r2SCAN meta-GGA gives F on O's site next to Mg on Hf's site in monoclinic HfO2 (space group P21/c) (remark: the host may rearrange around F_O–Mg_Hf(+1)) a metastable (+1/0) level relative to the valence band maximum of 0.38 eV.
r2SCAN meta-GGA predicts that the complex formed by substitutional fluorine on the oxygen site and substitutional magnesium on the hafnium site (F_O–Mg_Hf) in ordered Hf0.5Zr0.5O2 (space group #7) (chemically ordered alloy) has a metastable (0/−1) level relative to the valence band maximum of 0.11 eV.